First-principles data

Within r2SCAN+rVV10, HfTi2Cu2NiAl3 (space group Amm2) is found to have a conventional cell volume (18 atoms) of 266.1 Å³ and a volume per atom of 14.78 Å³. Y2Ti3B2 (space group #59) was studied in r²SCAN, where its conventional cell volume (14 atoms) equals 242.1 Å³. In3Ga2AlN6 (space group #156) was studied in GGA-PBEsol, where its conventional cell volume (12 atoms) equals 158.8 Å³ and its volume per atom equals 13.24 Å³. Within HSE06+D3, Zn2GaO2N (space group #36) is found to have a conventional cell volume (Z = 4) of 276.5 Å³.